DFT results

compound	space group	functional	perceptual lightness L*	a* value	b* value	colour coordinate C* (CIELAB)
Cs3Hg2CdBr9	P-3m1	r²SCAN+rVV10	44	1	-3	3
CrIr5P	P4/mmm	DFT (r2SCAN)	80	6	0.00	6